Simulation summary

We ran r2SCAN shifted to the HSE06 gap on CuCN2 (space group Cmcm) and found that its static refractive index n(0) is 3.00, its optical dielectric constant is 9.00, its zero-frequency electronic birefringence Δn(0) is 2.530, its optical absorption edge at 1 μm⁻¹ (direct transitions only) is 2.29 eV, its theoretical absorption onset relative to the band gap is 0.30 eV and its optical absorption edge at 10 μm⁻¹ (direct transitions only) is 2.29 eV.
When NaMg₃C₄O₁₂ (space group No. 155) is calculated with HSE06, the theoretical VBM–CBM gap is 0.00 eV.
We ran r2SCAN+rVV10 with HSE06 band edges on interstitial S in ScPSe3S (space group P-1) (in the growth that favours it most) (remark: further charges may be stable) and found that its formation energy (E_F = E_g/2) is 1.19 eV.
We ran r2SCAN with HSE06 band edges on a F self-interstitial in iridium trifluoride (IrF₃) (space group No. 167) (under the most favorable growth conditions for the defect) and found that its formation energy at the VBM for charge state -1 is 4.08 eV.
We ran r2SCAN+rVV10 with HSE06 band edges on a Se-for-As substitution in As₂SO₆ (space group No. 18) and found that its number of unpaired electrons (q = +1) is 0.00, its number of unpaired electrons (q = 0) is 1, its number of unpaired electrons (q = -1) is 0.00 and its number of unpaired electrons (q = -3) is 0.00.
When GaIrFe₂ (space group No. 123) is calculated with r2SCAN + SOC, the m_L(Ir) with spins along the c direction is 0.081 μB and the m_L(Ga) with spins along the c direction is 0.003 μB.
When VP2O7 (space group P21) (at 300 K) is calculated with r2SCAN+U, the frequency at 50% cumulative lattice thermal conductivity is 79 cm⁻¹ and the frequency at 90% cumulative lattice thermal conductivity is 273 cm⁻¹.
When D03 Fe3Ga (space group Fm-3m) is calculated with r2SCAN (remark: has imaginary modes; without LO-TO splitting), the top zone-centre optical mode is 290 cm⁻¹.
When C₁₇H₁₇NO (space group No. 4) is calculated with r2SCAN+rVV10, the nitrogen 2p occupation number per atom is 3.6 and the VBM-referenced center of mass of the occupied N 2p partial DOS is -5.06 eV.
When Pd₂Rh₂Ca₃As₄ (space group No. 164) is calculated with r2SCAN, the formation energy per atom is -0.94 eV/atom.
We ran r2SCAN on Al₃Zn₄AuY₂ (space group No. 115) and found that its small-sphere absorption in water over the 400–700 nm range is 15 μm²/μm³ and its small-sphere absorption in water over the 700–1350 nm range is 6.4 μm²/μm³.
When SnRu₂Sc (space group No. 123) is calculated with r2SCAN, the EFG tensor eigenvalue V_zz for Sc is 0.68 ×10²¹ V/m², the η_Q(Sc) is 0.00, the magnitude of C_Q(Sc) is 3.64 MHz, the highest nuclear quadrupole resonance frequency of scandium is 0.779 MHz, the EFG tensor eigenvalue V_zz for Ru is -3.58 ×10²¹ V/m² and the η_Q(Ru) is 0.00.